Compound & Space group & Functional & Remark & Result \\
\hline
Sb4Te3 & #166 & PBEsol & - & unit cell volume (hexagonal axes, Z = 3) 649.9 Å³ \\
CdSiPBi & #24 & LDA & - & volume of the unit cell 412.0 Å³; number of formula units Z 4; volume per atom 25.75 Å³ \\
Sr3N2 & #164 & r²SCAN & - & conventional cell volume 126.4 Å³; number of formula units Z 1 \\
C-type Lu2Si2O7 & - & MACE-MPA-0 (machine-learned potential) & - & cell volume 280.1 Å³; number of formula units Z 2 \\
Li2CaZrAs4 & P4mm & LAK & - & unit cell volume (8 atoms) 156.8 Å³ \\
In3AlAs2Sb2 & P3m1 & HISS & - & conventional cell volume (8 atoms) 236.9 Å³ \\
MnPtF6 & #148 & r²SCAN & - & conventional cell volume (hexagonal axes) 319.7 Å³; number of atoms in the cell 24; volume per atom 13.32 Å³ \\
Pb3InSe3Cl & R3m & r2SCAN+rVV10 & - & cell volume V (hexagonal axes) 713.0 Å³; number of atoms in the cell 24 \\
RbMgInTe2 & Cmme & LDA & - & conventional cell volume 757.4 Å³; number of atoms in the cell 20 \\
cubic CaSiO3 perovskite & - & HSE06 & - & unit cell volume (5 atoms) 45.40 Å³; volume per atom 9.079 Å³ \\
layered hexagonal AlN & P63/mmc & revPBE+D3(BJ) & - & unit cell volume (4 atoms) 37.85 Å³ \\
LaZr4Zn5 & P4/mmm & r²SCAN & - & cell volume (Z = 1) 197.0 Å³; volume per atom 19.70 Å³ \\
CaNdZnTaO6 & #216 & SevenNet-l3i5 (machine-learned potential) & - & unit cell volume 512.7 Å³; number of atoms in the cell 40 \\
KMoOsO6 & #163 & PBEsol & doubtful & cell volume 278.3 Å³; number of formula units Z 2; volume per atom 15.46 Å³ \\
WCo3 & #59 & r²SCAN & - & cell volume V (8 atoms) 92.88 Å³ \\
MnSiN2 & Pna21 & PBEsol & - & unit cell volume (Z = 4) 166.1 Å³; volume per atom 10.38 Å³ \\
CaAl2Si2O7(OH)2·H2O & #63 & HSE06+D3 & - & cell volume V 661.2 Å³; number of atoms in the cell 76 \\
BaAg2MnO4 & #23 & PBEsol & - & unit cell volume 233.8 Å³; number of atoms in the cell 16; volume per atom 14.61 Å³ \\
Y4PtSeS2 & #10 & r²SCAN & - & unit cell volume (Z = 1) 183.0 Å³ \\
NaCr3O6 & #15 & PBE & - & cell volume V 476.4 Å³; number of atoms in the cell 40 \\
Cu2VO4 & #141 & r²SCAN & - & volume of the unit cell (28 atoms) 313.6 Å³ \\
Ta2MoSi6 & #21 & r²SCAN & - & unit cell volume 253.3 Å³; number of formula units Z 2 \\
SnGeSeTe & #123 & PET-OMAD-S (machine-learned potential) & - & volume of the conventional unit cell 105.8 Å³; number of formula units Z 1; volume per atom 26.46 Å³ \\
Cs2NaRhF6 & #225 & PBEsol & - & conventional cell volume 656.6 Å³; number of atoms in the cell 40 \\
AuTi2As3 & P-4m2 & r²SCAN & - & volume of the conventional unit cell (6 atoms) 104.1 Å³ \\
OsGa2 & #70 & r²SCAN & - & unit cell volume 339.3 Å³; number of atoms in the cell 24; volume per atom 14.14 Å³ \\
Rh2InSn3 & #42 & PET-OMat-S (machine-learned potential) & - & unit cell volume 482.4 Å³; number of atoms in the cell 24 \\
diamond-cubic Ge & - & PET-OMAD-S (machine-learned potential) & - & unit cell volume (8 atoms) 182.4 Å³; volume per atom 22.80 Å³ \\
VW & #129 & MACE-MPA-0 (machine-learned potential) & - & unit cell volume (Z = 2) 59.51 Å³; volume per atom 14.88 Å³ \\
MnPdO4 & C2/m & rev-vdW-DF2 & - & unit cell volume 132.8 Å³; number of atoms in the cell 12 \\
Ag4Al & #87 & SevenNet-l3i5 (machine-learned potential) & - & unit cell volume (Z = 2) 174.3 Å³ \\
Si4Sn3Ge & Pm & PET-OMAD-S (machine-learned potential) & - & unit cell volume (8 atoms) 202.8 Å³ \\